Pb2CdS3 (Immm) | DFT-r2SCAN | lattice constant a 4.054 Å | lattice constant b 5.894 Å | lattice constant c 12.32 Å | density 7.029 g/cm³ | mean distance to the nearest neighbour 2.803 Å
Tm2Te4SO14 (P-1) | r²SCAN shifted to the HSE06 gap | refractive index at long wavelengths 1.97 | electronic permittivity 3.88 | refractive index at 589 nm 2.01 | birefringence at long wavelengths 0.107 | birefringence at 589 nm 0.118 | Abbe number 32
Bi3AsSe6 (R3m), +2% biaxial strain in the (0001) plane, other dimensions held | rVV10 (remark: without LO-TO splitting) | top optical phonon 180 cm-1
SrHfN2 (P4/nmm) | DFT-r2SCAN | field gradient Vzz (Sr) 3.07 ×10²¹ V/m² | field gradient's asymmetry (Sr) 0.00 | quadrupole coupling size (Sr) 22.7 MHz | highest NQR line (Sr) 3.78 MHz | field gradient Vzz (Hf) 3.61 ×10²¹ V/m² | field gradient's asymmetry (Hf) 0.00
delafossite PtCoO2(01-12)/orthorhombic Ba3P4(110) | r²SCAN+rVV10 | shortest distance across 2.32 Å
Mn3Ti3Sn2O16 (Cm) | DFT-HSE06 | sizes of the largest moments within atomic spheres (Mn) 2.66 μB
HgZn2Se3 (Cc), at 300 K | r²SCAN+rVV10 | median free path (heat carriers) 24 nm | median speed (heat carriers) 1.7 km/s | median lifetime (heat carriers) 14 ps
La2Ni2Zn (Cmmm) | DFT-r2SCAN | reflectance (450 nm) 57 % | reflectance (550 nm) 60 % | reflectance (633 nm) 62 % | reflectance (650 nm) 62 %